Computed values

With r2SCAN+rVV10, we obtain for CsRbMgBr4 (P21/m, No. 11) a ΔE_f of -1.9 eV/atom.

Calculations on SrWN3 (P1, No. 1) with r²SCAN yield a ΔE_f of -0.8 eV/atom.

Calculations on CuTcBr6 (C2/m, No. 12) with r2SCAN+rVV10 yield a ΔE_f of -0.5 eV/atom.

With r2SCAN+rVV10, we obtain for Rb2ScSe3 (Cmcm, No. 63) a ΔE_f of -1.5 eV/atom.

With rev-vdW-DF2, we obtain for CaLaMn4Ge4 (P4/mmm, No. 123) (remark: doubtful: it includes the strain energy of another functional's geometry) a ΔE_f of -0.4 eV/atom.

With r²SCAN, we obtain for AgCd2AlTe4 (I-42m, No. 121) a ΔE_f of -0.5 eV/atom.

Calculations on SrCu4Ga2 (I4/mcm) with r²SCAN yield a ΔE_f of -0.2 eV/atom.

With r²SCAN, we obtain for Zr2ON2 (P1) a ΔE_f of -2.4 eV/atom.